Calculated properties

| crystal | space group | system | functional | remark | result |
|---|---|---|---|---|---|
| tetragonal BaSr2GaO4F | I4/mcm | at T = 300 K | r2SCAN | - | phonon frequency at 50% of cumulative κ_lat (grain size 100 nm) 73 1/cm; phonon frequency at 90% of cumulative κ_lat (grain size 100 nm) 253 1/cm |
| monoclinic Rb3NaTh2S6 | C2/m | - | r2SCAN+rVV10 | without LO-TO splitting | highest-frequency Γ mode without LO–TO splitting 304 1/cm |
| orthorhombic Sc4Bi3Se | Cmmm | - | r2SCAN+rVV10 | - | enthalpy of formation -1.1 eV atom⁻¹ |
| Ca2Pd4SnSi3 | P-4m2 | - | r2SCAN | - | DOS at E_F 0.42 per eV per atom |
| tetragonal TlInF3 | I4/mmm | - | r2SCAN shifted to the HSE06 gap | - | real part of the refractive index at 589 nm with the electric field perpendicular to c 1.84; refractive index n_c at 589 nm 1.95 |
| monoclinic TlPdTe | C2/m | - | r2SCAN+rVV10 | - | plasma frequency 2.75 eV; RMS Fermi velocity 5.33 ×10⁵ m/s; interconnect figure of merit ρλ 36.7 ×10⁻¹⁶ Ω m²; minimum plasma energy ħω_p 1.82 eV; largest principal plasma frequency 3.29 eV; best-axis ρλ 25.9 ×10⁻¹⁶ Ω m² |
| orthorhombic LaCeF6 | Amm2 | - | r2SCAN+U | - | m_e* (DOS) 23 m0; 300 K effective density of conduction-band states N_C 2.8e+21 per cm³; energy of the next same-spin conduction band above the lowest conduction band 0.02 eV; absolute energy difference between the majority- and minority-spin conduction band edges 0.87 eV; hole density-of-states effective mass 27 m0; effective density of states at the valence band edge at room temperature 3.6e+21 per cm³ |
| orthorhombic AlSi6 | Pmm2 | - | r2SCAN | - | volume 20 A^3/atom |
| ScSbTe3 | Pnma | at 300 K | r2SCAN+rVV10 | - | lattice contribution to the thermal conductivity 1.1 W/(m·K); k_L (no isotope scattering) 1.1 W/(m·K); lattice thermal conductivity at a grain size of 100 nm 0.84 W/(m·K); lattice contribution to the thermal diffusivity 0.89 mm²/s; isochoric heat capacity per unit volume 1.24 MJ/(m³ K); anharmonic linewidth/frequency (heat-capacity-weighted, %) 2.1 |
| orthorhombic CaMgGa6 | Pmm2 | - | r2SCAN | - | Ca 3d projected DOS at the Fermi level (states/eV per Ca atom) 0.33; Ga 4s projected DOS at the Fermi level (states/eV per Ga atom) 0.073; Ga 4p projected DOS at the Fermi level (states/eV per Ga atom) 0.24 |
| MgCu2SiS4 | I-42m | (100) surface, 10.8 Å film | PBEsol | - | E_surf 1.0 J/m² |
| RbInTe2 | I4/mcm | - | r2SCAN+rVV10 | - | shear modulus 13.2 GPa; modulus of elasticity 32.6 GPa; Poisson's ratio 0.24; ρ_calc 5.27 g/cm3; incompressibility K 20.2 GPa; universal anisotropy index A^U 0.26 |
| trigonal SrCa2Sb2 | P-3m1 | at T = 600 K | r2SCAN+rVV10 | - | a-axis phonon thermal conductivity κ_ph 1.4 W/(m·K); lattice thermal conductivity along [010] 1.4 W/(m·K); lattice thermal conductivity κ_l in the c direction 1.6 W/(m·K) |
| tetragonal Ca2Pd3AgSb4 | P-4m2 | - | r2SCAN | metallic, and in good metals electrons carry most of the heat | K/μ 4.96; v_l 3.76 km/s; transverse sound velocity 1.50 km/s; average speed of sound 1.70 km/s; Debye temp. 178 K; κ_min 0.46 W/(m·K) |
| Mg3VO4 | P2/c | - | G0W0@HSE06 | - | minimum spin-conserving direct band gap (HSE06+G0W0) 4.26 eV; spin splitting of the conduction band edge (HSE06+G0W0) 0.00 eV; G0W0 quasiparticle band gap with an HSE06 starting point 4.26 eV; exchange splitting of the valence band maximum from G0W0 on top of HSE06 0.00 eV |
| monoclinic SrSnGeO5 | C2/c | (100) surface plane, O-terminated, with O and SrSnGeO beneath, from the bulk band edges | HSE06 | - | surface ionization potential (IP) 7.8 eV |
| C19H16BrNO | P21 | - | r2SCAN + spin-orbit coupling | - | spin-splitting energy ΔE (VB) 0.00 meV; magnitude of the conduction-band spin splitting 0.00 meV |
| tetragonal K4VCl6 | P4/mnc | - | r2SCAN+U+rVV10 | - | energy above the hull (EAH) 26 meV atom⁻¹; ρ_calc 2.36 g/cm3 |
| cubic TiTaWRh | F-43m | - | r2SCAN | - | mean Bader charge on titanium atoms 1.39 e; mean Bader charge on tantalum atoms 0.96 e; mean Bader charge on tungsten atoms -0.94 e; mean Bader charge on rhodium atoms -1.40 e |
| tetragonal AuAlS2 | P42/m | neutral v_S center, 32-atom host supercell, chemical potentials taken from the elemental phases | PET-OMat-S+D3(BJ) (machine-learned potential) | - | defect formation energy 2.1 eV |
| monoclinic MnRhO4 | P21/c | - | r2SCAN+U | - | enthalpy of formation -1.4 eV atom⁻¹ |
| monoclinic SbS2 | C2/m | - | HSE06 + spin-orbit coupling | - | thermoelectric power of the undoped crystal at 900 K -304 μV/K |
| orthorhombic Ba5P4 | Pnma | (010) surface plane, P-terminated, with 2 Ba beneath | r2SCAN+rVV10 | - | E − E_VBM of occupied surface states 0.20 eV; isotropic surface stress f (tensile positive) 0.2 N/m |
| Ca2RhNi2 | Immm | - | r2SCAN+rVV10 | - | DOS within ~0.2 eV of E_F 0.553 states/eV per atom |